At the r²SCAN with HSE06 band edges level, a Si-site vacancy (VSi) in SrSiO<sub>3</sub> (strontium metasilicate) (space group P-1, No. 2) (Wyckoff site 2i, x = 0.38, y = 0.66, z = 0.71) (remark: further charges may be stable) shows a zero phonon line (electron capture at charge -1) of 3.17 eV, a relaxation energy (electron capture at charge -1) of 1.67 eV, a mean phonon energy (electron capture at charge -1) of 81 meV, a classical barrier to nonradiative capture (electron capture at charge -1) of 0.33 eV, an emission peak if radiative (electron capture at charge -1) of 1.50 eV and an emission width at 300 K (electron capture at charge -1) of 0.90 eV.
According to r2SCAN meta-GGA, CdCu8 (space group I4/mmm) has a density of 9.257 g/cm³, a mean distance to the nearest neighbour of 2.499 Å, a lattice constant a of 7.793 Å, a lattice constant c of 3.667 Å and a mean distance from the Cd site to its 12 nearest neighbours of 2.657 Å.
According to RS-DDH, Ca<sub>5</sub>Bi<sub>2</sub>O<sub>2</sub> (space group P4/mmm, No. 123) (+1.2% (001) biaxial strain) has an onset of strong absorption (10 per μm) of 2.009 eV, a reflectance at 589 nm of 29.50 %, a refractive index at 589 nm of 3.268, an extinction coefficient at 589 nm of 0.572, a refractive index at 193 nm of 1.295 and an extinction coefficient at 193 nm of 1.610.
According to PBEsol + spin-orbit coupling, LaIrGe (space group I41md) has a plasma energy of 2.3 eV, a root mean square Fermi speed of 0.33 ×10⁶ m/s, a states of both spins at Fermi level of 0.40 per eV per atom, an electron phonon coupling lambda of 0.48, a transport electron phonon coupling of 0.48 and a phonon energy below which half of the transport coupling lies of 8.0 meV.